At the r2SCAN level, the (001) surface of MgPdSi in P21/c (ending in half a plane of Pd over Pd) shows a work function of 4.24 eV.
At the LDA level, Ca₄Fe₄P₄CN₃ in #107 (remark: doubtful: it includes the strain energy of another functional's geometry) shows a ΔEf of -0.99 eV/atom.
According to r²SCAN with HSE06 band edges, a Vac_As center in BeSiAsP in #9 has a zero-phonon line energy E_ZPL for capture of an electron by the defect with charge +1 of 0.89 eV, a relaxation energy E_rel (electron capture, initial charge +1) of 0.24 eV, a ⟨ħω⟩ (e⁻ capture, initial q = +1) of 35 meV, a HR factor S, lower limit (e⁻ capture, charge state +1) of 6.8, a classical nonradiative multiphonon (NMP) barrier for electron capture in charge state +1 of 0.44 eV and a free-to-bound emission peak (radiative electron capture, initial q = +1) of 0.65 eV.
According to HSE06 + spin-orbit coupling, the Al₀.₉₃₇₅In₀.₀₆₂₅As–Ge heterointerface (substrate: GaAs(110)) has a valence band offset ΔEv (positive if lower in Ge) of -1.156 eV, a computed Eg(In₀.₀₆₂₅Al₀.₉₃₇₅As) of 1.897 eV and a computed Eg(Ge) of 0.711 eV.
According to r2SCAN, AgAu4Ga in Imma has a Ga 4p orbital occupancy per atom of 2.3 and a centre of gravity of the occupied Ga 4p states with respect to the Fermi energy of -4.52 eV.
According to r2SCAN, LiMgTi₄V₂N₈ in #21 has a net spin moment of 0.00 μB/atom.
According to PBEsol, AuSn in #187 has a compression modulus of 74 GPa.
At the r2SCAN level, CsSc₄Zr₈N₁₅ in #12 (partner: Cu(001)) shows a r2SCAN work of adhesion to Cu(001) of 0.05 J/m2, a wetting ratio Wad/2γ with Cu(001) (r²SCAN) of 0.01 and an interface energy γ_int with the (001) face of copper from r²SCAN of 1.95 J/m2.
According to r²SCAN+rVV10, amorphous Ge20Te30S25Se25 (remark: a learned potential made the glass; this method failed its lab check; its conductivities tend to be low) has a thermal conductivity at 100 K from Allen-Feldman theory of 0.119 W/mK, a thermal conductivity at 150 K from Allen-Feldman theory of 0.126 W/mK, a thermal conductivity at 200 K from Allen-Feldman theory of 0.129 W/mK, a thermal conductivity at 250 K from Allen-Feldman theory of 0.130 W/mK, a thermal conductivity at 400 K from Allen-Feldman theory of 0.132 W/mK and a thermal conductivity at 500 K from Allen-Feldman theory of 0.132 W/mK.
At the r2SCAN level, L-SbOF in Pnma shows a crystallographic density Dx of 5.14 g cm⁻³.
According to r²SCAN+U, Rb3CaNi2F9 in P-3m1 has an electron effective mass for density of states calculations of 20 m_0, an effective density of states at the conduction band edge at 300 K of 2.2e+21 per cm³, an energy distance to the next-lowest conduction band with the same spin orientation of 0.05 eV and an energy offset ΔE to the next same-spin valence band of 0.00 eV.
According to r²SCAN+U, Ag2Mn3O8 in C2/m has a modulus of rigidity (G) of 46.5 GPa, a Young's modulus E of 125 GPa, a Poisson's ratio ν of 0.35, a crystallographic density Dx of 5.77 g cm⁻³, a bulk modulus B of 133 GPa and an A^U of 1.8.
At the r2SCAN level, Sc2Pt9Ag in P4/mmm shows a ΔEf of -0.74 eV/atom.
According to r²SCAN+U, Bi3WO7 in C2 has a computed dE_g^dir/d ln V of -1.11 eV, a d ln μ/d ln V of the magnetic moment μ of 0.14 and a bulk modulus B of 103 GPa.
At the r2SCAN level, Li₂MgZnF₆ in #146 shows a first-neighbor distance r(Li–F) of 1.92 Å, a first-neighbor distance r(Mg–F) of 1.96 Å and a first-neighbor distance r(Zn–F) of 1.99 Å.
According to r2SCAN, a neutral Mg vacancy in MgZn3S4 in Pm (Mg-rich) has a change in total magnetization of 0.0 μB.